Within r2SCAN+rVV10, monoclinic Sn$_{4}$PTe$_{2}$Se in P2/m, monoclinic is found to have a bare plasma frequency ω$_{pl}$ of 4.11 eV, a √⟨v_F²⟩ of 7.53 ×10⁵ m/s, a resistivity–mean free path product (ρλ) of 23.7 ×10⁻¹⁶ Ω m², a lowest Drude plasma frequency of 3.73 eV, a maximum plasma frequency of 4.32 eV and a ρ × λ (best axis) of 21.0 ×10⁻¹⁶ Ω m². antiperovskite Mn3PdN in Pm-3m was studied in r2SCAN, where its bare intraband plasma frequency ħω_p equals 3.12 eV, its lowest plasmon energy ħω_pl equals 10.83 eV, its solar absorptance of an opaque sample equals 49 %, its luminous transmittance T$_{lum}$ for a 10 nm thin film equals 30 % and its avg. Im ε$_{inter}$ for λ from 800 to 2500 nm equals 28. Within LDA, orthorhombic HfWZr$_{2}$Si$_{4}$ in Pmm2, orthorhombic (remark: doubtful: it includes the strain energy of another functional's geometry) is found to have a ΔH$_{f}$ of -0.42 eV per atom. trigonal AcCrPoO$_{6}$ in P$\bar{3}$1c, trigonal was studied in r2SCAN, where its formation energy relative to the convex hull equals 143 meV per atom, its cohesion energy equals 5.05 eV per atom, its crystallographic density D$_{x}$ equals 7.31 g/cm^3 and its E$_{form}$ (SOC) equals -2.052 eV per atom. rhombohedral SiSTe in R$\bar{3}$m, rhombohedral (biaxial ε$_{∥}$ = -1.5%, (0001) plane) was studied in r2SCAN+D3(BJ), where its minimum optical phonon frequency ω$_{min}$ at the Γ point (imaginary modes negative) equals 23.71 1/cm. Within r2SCAN, Zr$_{2}$CS MAX phase is found to have a dimensionless electron–phonon coupling (EPC) strength λ of 0.16, a percentage of the electron-phonon coupling constant λ from the three lowest branches of 15 %, a critical temperature for superconductivity of 0.00 K, a superconducting critical temperature T$_{c}$ (anisotropic calculation) of 0.00 K, an electronic heat capacity coefficient renormalised by electron-phonon coupling of 1.8 mJ/(K² mol of formula units) and a total DOS at the Fermi level (both spins) of 0.17 per eV per atom. Indium-site cadmium (CdIn) (site 2 of 2) in rhombohedral NaScIn$_{2}$Cl$_{6}$ in R3, rhombohedral (1/8 substitution) was studied in PBEsol, where its total spin moment per cell equals 1 Bohr magnetons and its largest on-site spin moment equals 0.419 Bohr magnetons. Cd4ZnSeTe4 in I-4m2 was studied in Stillinger-Weber (force field), where its second-order elastic constant C$_{44}$ equals 24.20 GPa, its Poisson's ratio ν$_{H}$ in the Hill approximation equals 0.300, its longitudinal wave velocity of the polycrystalline aggregate equals 3.595 km s⁻¹, its transverse sound velocity v$_{t}$ of the polycrystalline aggregate equals 1.922 km s⁻¹ and its Debye temperature derived from elastic moduli equals 202.4 K.